Simulation summary

With r2SCAN shifted to the HSE06 gap, we obtain for Rb2LiInH6 (Fm-3m) a 589 nm absorption coefficient due to k-conserving transitions of 0.00 per μm and a limiting efficiency of a 0.5-micrometre-thick solar cell based on the direct absorption spectrum of 0.2 %.
With r2SCAN shifted to the HSE06 gap, we obtain for Ca₆Si₂O (Fm-3m) a 589 nm absorption coefficient due to k-conserving transitions of 38 per μm and a limiting efficiency of a 0.5-micrometre-thick solar cell based on the direct absorption spectrum of 22.4 %.
Calculations on Fr₂NaRuF₆ (Fm-3m) with r2SCAN shifted to the HSE06 gap yield a 589 nm absorption coefficient due to k-conserving transitions of 0.00 per μm and a limiting efficiency of a 0.5-micrometre-thick solar cell based on the direct absorption spectrum of 0.1 %.
With r2SCAN+rVV10 shifted to the HSE06 gap, we obtain for Sr₃LaAs₃ (P2₁3) a 589 nm absorption coefficient due to k-conserving transitions of 8.9 per μm and a limiting efficiency of a 0.5-micrometre-thick solar cell based on the direct absorption spectrum of 28.9 %.
With r2SCAN+rVV10 shifted to the HSE06 gap, we obtain for Rb₂IBr₃ (P4₂/nmc) a 589 nm absorption coefficient due to k-conserving transitions of 0.00 per μm and a limiting efficiency of a 0.5-micrometre-thick solar cell based on the direct absorption spectrum of 17.5 %.
Calculations on Ba₂ScMoO₆ (P4₂/mnm) with r2SCAN+U shifted to the HSE06 gap yield a 589 nm absorption coefficient due to k-conserving transitions of 7.8 per μm and a limiting efficiency of a 0.5-micrometre-thick solar cell based on the direct absorption spectrum of 10.9 %.
With r2SCAN shifted to the HSE06 gap, we obtain for AgSc5S8 (F-43m) a 589 nm absorption coefficient due to k-conserving transitions of 0.00 per μm and a limiting efficiency of a 0.5-micrometre-thick solar cell based on the direct absorption spectrum of 8.4 %.
Calculations on Ca₆NbO₈ (Fm-3m) with r2SCAN shifted to the HSE06 gap yield a 589 nm absorption coefficient due to k-conserving transitions of 0.036 per μm and a limiting efficiency of a 0.5-micrometre-thick solar cell based on the direct absorption spectrum of 11.8 %.